- Mn2RhB2 (Cmmm): r²SCAN (remark: another spin order may be lower) net magnetic moment 6.64 μB/formula unit